DFT results

Q: What does Boltzmann equation in PET-MAD, on a structure that the potential relaxed and DFT didn't give for Ruddlesden-Popper Al2La2O7Sr (I4/mmm, no. 139) (temperature: 300)?
A: The off-diagonal share of the lattice thermal conductivity at 300 K in an MLIP-based BTE calculation is 7.19 %, the relative weight of the four-phonon channel in the scattering of phonons that carry heat, from MLIP-based Boltzmann transport at 300 K is 6.7 %, the phonon mean free path at 50% cumulative lattice thermal conductivity at 300 K (BTE, machine-learning potential) is 15.8 nm, the a-axis lattice thermal conductivity at 300 K (BTE, machine-learned potential) is 9.83 W/(m·K), the b-axis lattice thermal conductivity at 300 K (machine-learned interatomic potential, phonon BTE) is 9.83 W/(m·K) and the MLIP-based BTE lattice thermal conductivity along c at 300 K is 6.81 W/(m·K).

Q: What does r²SCAN give for GeO2Ti2 (P6_3/m, no. 176) (remark: the magnetic order is undecided)?
A: The magnetic moment is 0.06 μ_B/atom.

Task: estimate the GW (G0W0 from r2SCAN) result for tetragonal BiBrO.
Answer: calculated band-gap energy 3.54 eV
Measurements on it find a band gap of 2.8 eV.

Task: estimate the r²SCAN result for an oxygen-on-fluorine substitution (site 1 of 6) in Ag2F7MgSc (Imm2, no. 44) (1 of 28 replaced).
Answer: substitutional energy 3.54 eV

Task: estimate the r²SCAN result for AlCa2Ir2 (C2/c, no. 15).
Answer: Ca 3d PDOS at EF (states/eV/Ca atom) 0.17, Ir 5d PDOS at EF (states/eV/Ir atom) 0.55 and Al 3p PDOS at EF (states/eV/Al atom) 0.40

Task: estimate the r2SCAN+rVV10 result for amorphous 68.4TiO2·31.6Ga2O3 (remark: a learned potential made the glass).
Answer: density 4.463 g cm⁻³, modulus of elasticity 115.002 GPa, mean cationic coordination number ⟨CN⟩ 5.118, bond length averaged over all bonds 1.919 Å and energy of formation from the elements -2.717 eV atom⁻¹

Q: What does vdW-DF3-opt2 give for H3O4P (P2_1/c, no. 14)?
A: The formation enthalpy is -1.58 eV atom⁻¹.
Experiment gives H3O4P (P21/c) a formation enthalpy of -1279 kJ/mol (single crystal, 298.15 K, relative to white phosphorus).

Q: What does r²SCAN give for Sr6Y2Al4O15 (C2)?
A: The elastic stiffness C46 is 3.9 GPa.

Q: What does r2SCAN+rVV10 and r2SCAN give for InS3Sc (Cmc2_1, no. 36)?
A: The Frohlich constant for electrons is 1.80, the electron polaron binding energy Ep is 75 meV, the polaron-renormalized electron effective mass is 2.0 m0, the hole–LO-phonon Fröhlich coupling αh is 1.32, the binding energy of the hole polaron is 57 meV and the effective mass of the hole polaron is 0.94 m0.

Q: What does PET-OMat-S (machine-learned potential) give for BeHgS2 (Cm, no. 8) (biaxial ε∥ = -0.75%, (001) plane)?
A: The strain energy Es is 0.754 meV/atom and the avg. in-plane stress (+ = tension) is -0.801 GPa.

Q: What does GW (G0W0 from r2SCAN) give for TaVO5 (Pnma)?
A: The calculated band-gap energy is 3.99 eV.

Task: estimate the r²SCAN result for Ba2F18Zn7 (P-1, no. 2).
Answer: square root of the per-axis mean-square displacement (MSD) of Ba at 298 K 0.100 Å, square root of the per-axis mean-square displacement (MSD) of Zn at 298 K 0.090 Å and square root of the per-axis mean-square displacement (MSD) of F at 298 K 0.109 Å

Q: What does r²SCAN give for CaSc3Ni8 (R3m)?
A: The density of states at the Fermi energy is 0.61 per eV per atom.

Task: estimate the a model fitted to full electron-phonon transport (PBEsol, on bands fitted to HSE06's, with spin-orbit coupling) result for Bi2O2Se (I4/mmm, no. 139).
Answer: optimal orientation-averaged p-type S²σ from a model fitted to full e-ph matrix elements 15 μW/(cm K²)

Task: estimate the r2SCAN+rVV10 result for Ra2Se4Zr (I4/mmm, no. 139).
Answer: EFG Vzz (Ra) -6.93 ×10²¹ V/m², radium electric field gradient (EFG) asymmetry parameter 0.00, EFG Vzz (Zr) -0.62 ×10²¹ V/m², zirconium electric field gradient (EFG) asymmetry parameter 0.00, modulus of the zirconium nuclear quadrupole coupling e²Qq/h 2.65 MHz and highest Zr NQR frequency 0.794 MHz

Q: What does the study of adsorption in HSE06+D4 (starting from r2SCAN's structures) give for the (-121) facet of N9ScTi9 (P-1, no. 2)?
A: The O adsorption energy (HSE06+D4) is -2.70 eV.

Task: estimate the r2SCAN with spin–orbit coupling result for negative charge carriers (e⁻) in Ca3Li4N6Si2 (C2/m, no. 12).
Answer: maximum power factor per unit relaxation time (PF/τ) at 300 K 6.1 ×10¹⁰ W/(m K² s), maximum power factor per unit relaxation time (PF/τ) at 600 K 16 ×10¹⁰ W/(m K² s) and maximum power factor per unit relaxation time (PF/τ) at 900 K 26 ×10¹⁰ W/(m K² s)

Task: estimate the r2SCAN with spin–orbit coupling result for p-type conduction in Ca2O7V2 (C2/m, no. 12).
Answer: Seebeck coefficient at 600 K and a carrier concentration of 1e+18 cm⁻³ 819 μV K⁻¹, Seebeck coefficient at 600 K and a carrier concentration of 1e+19 cm⁻³ 621 μV K⁻¹, Seebeck coefficient at 600 K and a carrier concentration of 1e+20 cm⁻³ 423 μV K⁻¹ and Seebeck coefficient at 600 K and a carrier concentration of 1e+21 cm⁻³ 228 μV K⁻¹

Q: What does r²SCAN give for HfLi6N6Zr2 (P-31m, no. 162)?
A: The E_coh with spin-orbit coupling is 5.02 eV atom⁻¹.

Q: What does r2SCAN with spin–orbit coupling give for negative charge carriers (e⁻) in FeB-type HfSi (remark: The undoped crystal's own electrons and holes change the coefficient by 10 μV/K or more up to 10²¹ per cm³ at 300 K, up to 10²¹ at 600 K and up to 10²¹ at 900 K, and the second set's often at heavier doping and lower temperature too. Those values hang on the overlap, and on giving electrons and holes the same relaxation time. HSE06 gives these bands no gap)?
A: The maximum power factor per unit relaxation time (PF/τ) at 300 K is 6.4 ×10¹⁰ W/(m K² s), the maximum power factor per unit relaxation time (PF/τ) at 600 K is 20 ×10¹⁰ W/(m K² s) and the maximum power factor per unit relaxation time (PF/τ) at 900 K is 30 ×10¹⁰ W/(m K² s).

Q: What does r²SCAN give for N4P2Zn (R-3, no. 148)?
A: The square root of the per-axis mean-square displacement (MSD) of Zn at 0 K is 0.039 Å, the square root of the per-axis mean-square displacement (MSD) of P at 0 K is 0.036 Å and the square root of the per-axis mean-square displacement (MSD) of N at 0 K is 0.050 Å.

Q: What does r²SCAN give for AsCa2Pd8 (Amm2, no. 38)?
A: The unscreened free-electron (Drude) plasma energy is 3.47 eV, the unscreened plasma energy (minimum over polarisation directions) is 2.38 eV, the plasmonic quality factor −ε1/ε2 at 633 nm is 0.34, the solar absorptance αs (opaque) is 37 %, the luminous transmittance T_lum for a 10 nm thin film is 25 % and the width of the hyperbolic frequency range is 0.00 eV.

Task: estimate the r²SCAN result for Ni2Si2Zr (I4/mmm, no. 139).
Answer: lowest zone-centre optic mode frequency (negative when imaginary) 168.8 cm-1

Q: What does r²SCAN give for MgPt2Zn (I4/mmm, no. 139)?
A: The NN Mg–Pt separation is 2.70 Å and the NN Pt–Zn separation is 2.70 Å.

Q: What does r²SCAN give for Ag3Au2La3 (P-62m, no. 189) (remark: metallic, and in good metals electrons carry most of the heat)?
A: The Pugh's ratio B/G is 3.18, the longitudinal sound velocity is 3.22 km/s, the transverse acoustic velocity is 1.52 km/s, the vm is 1.71 km/s, the TD is 172 K and the minimum lattice thermal conductivity κ_min is 0.40 W/(m·K).

Q: What does r²SCAN give for AuO6PtTe (C2/c, no. 15)?
A: The V/N is 12.8 Å3/atom.

Task: estimate the r2SCAN with spin–orbit coupling result for Ag2BiO3 (Pnn2, no. 34) (remark: The undoped crystal's own electrons and holes change the coefficient by 10 μV/K or more up to 10¹⁹ per cm³ at 900 K, and the second set's often at heavier doping and lower temperature too. Those values hang on the gap, and on giving electrons and holes the same relaxation time. r2SCAN usually makes a gap too narrow. HSE06 gives these bands a gap of 1.50 eV).
Answer: intrinsic a-axis thermopower at 600 K 239 μV K⁻¹, intrinsic a-axis thermopower at 900 K 169 μV K⁻¹, thermoelectric power of the undoped crystal parallel to the b axis at 600 K 301 μV K⁻¹, thermoelectric power of the undoped crystal parallel to the b axis at 900 K 254 μV K⁻¹, Sc (undoped, 600 K) 450 μV K⁻¹ and Sc (undoped, 900 K) 276 μV K⁻¹

Q: What does r2SCAN+rVV10 give for Cl10FeGd6 (P-1, no. 2)?
A: The energy separation to the next valence band of the same spin is 0.77 eV.

Q: What does r²SCAN give for InS2Tl (I4/mcm, no. 140)?
A: The formation enthalpy is -0.24 eV atom⁻¹.

Q: What does HSE06 with spin–orbit coupling give for p-type conduction in Cs2GeSe4 (C2/m, no. 12)?
A: The Seebeck coefficient at 900 K and a carrier concentration of 1e+18 cm⁻³ is 662 μV K⁻¹, the Seebeck coefficient at 900 K and a carrier concentration of 1e+19 cm⁻³ is 464 μV K⁻¹, the Seebeck coefficient at 900 K and a carrier concentration of 1e+20 cm⁻³ is 266 μV K⁻¹ and the Seebeck coefficient at 900 K and a carrier concentration of 1e+21 cm⁻³ is 74 μV K⁻¹.

Task: estimate the r²SCAN result for Ni3Sc (Pm-3m, no. 221).
Answer: unscreened free-electron (Drude) plasma energy 4.07 eV, lowest plasmon frequency 13.15 eV, solar absorptance αs (opaque) 42 %, luminous transmittance T_lum for a 10 nm thin film 13 % and average imaginary part of the interband relative permittivity (800–2500 nm) 24

Task: estimate the r2SCAN with spin–orbit coupling result for negative charge carriers (e⁻) in Ag2HfS6Sc2 (P-31m, no. 162) (remark: The undoped crystal's own electrons and holes change the coefficient by 10 μV/K or more up to 10¹⁸ per cm³ at 900 K, and the second set's often at heavier doping and lower temperature too. Those values hang on the gap, and on giving electrons and holes the same relaxation time. r2SCAN usually makes a gap too narrow. HSE06 gives these bands a gap of 1.82 eV).
Answer: Seebeck coefficient at 300 K and a carrier concentration of 1e+18 cm⁻³ -554 μV K⁻¹, Seebeck coefficient at 300 K and a carrier concentration of 1e+19 cm⁻³ -357 μV K⁻¹, Seebeck coefficient at 300 K and a carrier concentration of 1e+20 cm⁻³ -175 μV K⁻¹ and Seebeck coefficient at 300 K and a carrier concentration of 1e+21 cm⁻³ -52 μV K⁻¹